Simulation summary

formula & method & result \\
\hline
Fm-3m NaCl(100) on Cmcm La3TaO7(100) & r²SCAN+rVV10 with HSE06 band edges & valence band offset ΔE$_{v}$ (positive if lower in La$_{3}$TaO$_{7}$) -0.964 eV; conduction band offset ΔE$_{c}$ (positive if lower in La$_{3}$TaO$_{7}$) 0.793 eV \\
CdTe(110) (F$\bar{4}$3m)/Bi$_{2}$In$_{4}$S$_{9}$(001) (P2$_{1}$/m) junction & r²SCAN+rVV10 with HSE06 band edges & valence band offset ΔE$_{v}$ (positive if lower in Bi$_{2}$In$_{4}$S$_{9}$) 1.05 eV \\
ScF$_{3}$(110) (Pm$\bar{3}$m)/CdTe(110) (F$\bar{4}$3m) junction & r²SCAN+rVV10 with HSE06 band edges & valence band offset ΔE$_{v}$ (positive if lower in CdTe) -5.90 eV; conduction band offset ΔE$_{c}$ (positive if lower in CdTe) 1.60 eV \\
Fm-3m CsF(100) on R-3m Cs2O(0001) & r²SCAN+rVV10 with HSE06 band edges & valence band offset ΔE$_{v}$ (positive if lower in Cs$_{2}$O) -5.09 eV; conduction band offset ΔE$_{c}$ (positive if lower in Cs$_{2}$O) -0.0163 eV \\
PbTe(100) (Fm$\bar{3}$m)/La$_{2}$SiO$_{5}$(010) (P2$_{1}$/c) junction & r²SCAN+rVV10 with HSE06 band edges & valence band offset ΔE$_{v}$ (positive if lower in La$_{2}$SiO$_{5}$) 2.56 eV; conduction band offset ΔE$_{c}$ (positive if lower in La$_{2}$SiO$_{5}$) -3.29 eV \\
CaSO$_{4}$(010) (Cmcm)/Ca$_{2}$ZnN$_{2}$(001) (I4/mmm) junction & r²SCAN+rVV10 with HSE06 band edges & valence band offset ΔE$_{v}$ (positive if lower in Ca$_{2}$ZnN$_{2}$) -5.23 eV; conduction band offset ΔE$_{c}$ (positive if lower in Ca$_{2}$ZnN$_{2}$) 1.39 eV \\
InN(11$\bar{2}$0) (P6$_{3}$mc)/MoS$_{2}$(0001) (P6$_{3}$/mmc) junction & r²SCAN+rVV10 with HSE06 band edges & valence band offset ΔE$_{v}$ (positive if lower in MoS$_{2}$) 0.06 eV; conduction band offset ΔE$_{c}$ (positive if lower in MoS$_{2}$) -0.70 eV \\
B$_{6}$As(01$\bar{1}$2) (R$\bar{3}$m)/MoTe$_{2}$(0001) (P6$_{3}$/mmc) junction, coincidence cell 2 & r²SCAN+rVV10 with HSE06 band edges & valence band offset ΔE$_{v}$ (positive if lower in MoTe$_{2}$) -1.47 eV; conduction band offset ΔE$_{c}$ (positive if lower in MoTe$_{2}$) 0.713 eV \\